With r2SCAN+rVV10, we obtain for Ba₈Sb₅Te (space group I4̄, no. 82) a density of states at the Fermi level of 0.71 per eV per atom. With r2SCAN, we obtain for ErMgAg (space group P6̄2m, no. 189) an Er 5d projected DOS at the Fermi level (states/eV per Er atom) of 1.34 and an Ag 4d projected DOS at the Fermi level (states/eV per Ag atom) of 0.051. With r2SCAN+U, we obtain for SrCu₃Zr₄O₁₂ (space group Im3̄, no. 204) an average QTAIM charge of Sr of 1.59 e, an average QTAIM charge of Cu of 1.20 e, an average QTAIM charge of Zr of 2.68 e and an average QTAIM charge of O of -1.32 e. In experiments on PNF2 (monoclinic, high-temperature form, P21/c), the density is 2.2 g/cm³ (pycnometry). Calculations on PNF₂ (space group Cmc2₁, no. 36) with r2SCAN+rVV10 yield an E_hull of 0.0 meV/atom, a crystal binding energy relative to isolated atoms of 4.49 eV/atom and a crystal density of 2.61 g/cm³.